First-principles data

Task: estimate the EAM (force field) result for Fe$_{3}$Ni (Fm$\bar{3}$m).
Answer: volume of the conventional unit cell (Z = 4) 176.6 Å³

Q: What does PET-OMat-S (machine-learned potential) give for SnPtS$_{4}$ (Pma2)?
A: The volume of the conventional unit cell is 546.8 Å³ and the number of atoms in the cell is 24.

Task: estimate the r²SCAN+rVV10 result for Tl$_{2}$Ta$_{3}$HS$_{6}$ (P6$_{3}$/mcm).
Answer: volume of the unit cell (24 atoms) 478.8 Å³

Q: What does r²SCAN+SOC give for Ta$_{4}$Ti$_{3}$ (P6/mmm)?
A: The conventional cell volume is 123.3 Å³, the number of formula units Z is 1 and the volume per atom is 17.61 Å³.

Q: What does WC give for ZrMoC (P31m)?
A: The unit-cell volume is 126.4 Å³ and the number of formula units Z is 3.

Q: What does PET-OMat-S (machine-learned potential) give for La$_{2}$Fe$_{2}$SiGe$_{3}$ (Pm)?
A: The unit cell volume (8 atoms) is 152.4 Å³.

Task: estimate the r²SCAN result for MgZnSn$_{2}$O$_{6}$ (R3).
Answer: unit cell volume (hexagonal axes) 335.4 Å³, number of formula units Z 3 and volume per atom 11.18 Å³

Q: What does rigid-ion Morse (force field) give for zincblende ZnO?
A: The cell volume is 93.24 Å³ and the number of atoms in the cell is 8.